{"formula": "AgCs2SbCl6 double perovskite", "sg": "Fm-3m, cubic", "xc": "mTASK", "computed band gap Eg [eV]": 2.21}